formula	space group	functional	remark	magnetic moment [μB per atom]
Sn3GeO6	R3, No. 146	r²SCAN	-	0.00
Sn2Fe6Ca3O16	Pm, No. 6	r2SCAN+U	-	0.00
CoAgF3	R-3c, No. 167	r2SCAN+U	-	0.00
RbVI3	P63/mmc	LDA+U	not the ground state	0.60
Li3Ti4SbO12	R3	r²SCAN	-	0.00
C12H22CoN4O6	P-1, No. 2	r2SCAN+rVV10	-	0.07
FeW2B2	P4/mbm, No. 127	r²SCAN	-	0.00
SrCoNiAs2	I-4m2	r²SCAN	-	0.35
FeMgAc2O6	C2/m, No. 12	r2SCAN+U	-	0.40
GaAlCo8La2	Immm, No. 71	PBEsol	-	0.66
Au3La5	C2/m, No. 12	r²SCAN	-	0.07
Rb3LiNp3Se8	R-3m	r2SCAN+rVV10	-	0.00
cobalt(II) metaphosphate	P-31m, No. 162	r2SCAN+rVV10	not the ground state	0.33
MnBaGe2Cl8	P-1, No. 2	r2SCAN+U+rVV10	-	0.42
PtHfVSe6	P3m1, No. 156	rev-vdW-DF2	-	0.13
AlFeMn2	P4/mmm, No. 123	PBEsol	-	1.34